Computed values

triclinic PuHBr₄ [No. 2]
functional: r2SCAN+rVV10
principal component of the electric field gradient at the hydrogen site: 0.59 ×10²¹ V/m²
hydrogen electric field gradient (EFG) asymmetry parameter: 0.03
abs(CQ) for H: 0.041 MHz
max. NQR freq. (H): 0.031 MHz

R-3m Bi(01-12) on Pmc21 ScAlN2(110) [wurtzite (10-10)]
functional: r2SCAN+rVV10 with HSE06 band edges
remark: this method failed a lab check: a barrier's change between two metals on one substrate
Schottky barrier height for electrons: 2.24 eV
Schottky barrier height for holes: 1.97 eV

orthorhombic ScCm₂TaO₇ [No. 74]
functional: r²SCAN
total magnetization: 0.00 μB per formula unit

Ca3PdZn2 [Pnma]
functional: r²SCAN
orbital-resolved DOS at EF for Ca 3d (eV⁻¹ per Ca atom): 0.55
orbital-resolved DOS at EF for Pd 4d (eV⁻¹ per Pd atom): 0.13
orbital-resolved DOS at EF for Zn 3d (eV⁻¹ per Zn atom): 0.006

orthorhombic SnNa₂K₃P₃ [No. 64], Sn-on-Na antisite defect (Sn_Na), Wyckoff 8d, x = 0.24, y = 0, z = 0
functional: r2SCAN+rVV10 with HSE06 band edges
emission FWHM at 300 K for electron capture in charge state +2: 0.36 eV

monoclinic ZrO₂, O–Si defect pair (Oᵢ–Si_Zr)
functional: PBE0
complex binding energy (Si_Zr⁰ + Oᵢ⁺¹ ⇌ (Si_Zr-Oᵢ)⁺¹, positive if bound): 1.00 eV
complex binding energy (Si_Zr⁰ + Oᵢ⁰ ⇌ (Si_Zr-Oᵢ)⁰, positive if bound): 0.64 eV
complex binding energy (Si_Zr⁰ + Oᵢ⁻² ⇌ (Si_Zr-Oᵢ)⁻², positive if bound): 0.82 eV

tetragonal Ag₂Lu [No. 139]
functional: LAK
formation energy from the elements: -0.16 eV/atom

monoclinic Ba₂AmB₂O₆ [No. 12]
functional: r²SCAN
Am atomic magnetic moment μ(Am): 6.12 Bohr magnetons

tetragonal Ti₁₁PbN₁₁ [No. 129]
functional: r²SCAN
bulk elastic modulus: 119 GPa

orthorhombic Sn₄Cu₄Ho₃ [No. 71]
functional: r²SCAN
NN Cu–Cu separation: 2.59 angstrom
dNN(Cu–Sn): 2.60 angstrom
dNN(Ho–Sn): 3.02 angstrom

Ti₂AlN(0001) [P6₃/mmc] grown on MgO(100) [Fm3̄m]
functional: r2SCAN+rVV10
remark: this method failed a lab check: work of separation
work per unit area to separate the interface into two free surfaces: 0.83 J/m^2

triclinic CaCO₃ [No. 2]
functional: r²SCAN
C45: 3.0 GPa
C46: 13.2 GPa
C56: -1.9 GPa

tetragonal Mg₂Cs₃Cl₇ [No. 139], conduction electrons
functional: HSE06+SOC
S at carrier concentration 1e+18 cm⁻³ and T = 300 K: -390 uV/K
S at carrier concentration 1e+19 cm⁻³ and T = 300 K: -201 uV/K
S at carrier concentration 1e+20 cm⁻³ and T = 300 K: -64 uV/K

RbRu(NH3)6(ClO4)2Cl2 [R-3]
functional: r2SCAN+rVV10 shifted to the HSE06 gap
E_onset (direct absorption, α = 1/μm): 4.57 eV
calculated onset energy in excess of the band gap Eg: 1.79 eV
E_onset (direct absorption, α = 10/μm): 8.24 eV
direct absorption coefficient at 589 nm: 0.00 per μm
η_max of an ideal 0.5 μm thick solar cell (direct transitions only): 0.2 %

rhombohedral U₃PaS₄ [No. 166]
functional: r²SCAN
electronic density of states N(EF) with SO coupling: 0.95 per eV per atom

monoclinic CsRbGa₂TaO₉As [No. 4], temperature: 300
functional: HSE06
highest principal lattice thermal conductivity at 300 K from the Peierls–Boltzmann equation with the HSE06 hybrid functional: 1.11 W/mK
average lattice thermal conductivity without isotope scattering at 300 K from the Boltzmann transport equation using HSE06: 0.88 W/mK
4ph share of the total scattering rate of heat-carrying phonons at 300 K (HSE06 phonon BTE): 28.6 %
thermal-conductivity-weighted median phonon mean free path at 300 K from HSE06 BTE calculations: 1.4 nm
κph(300 K) along a from HSE06 Boltzmann transport calculations: 0.74 W/mK
bb component of the lattice thermal conductivity tensor at 300 K (BTE with HSE06 force constants): 1.11 W/mK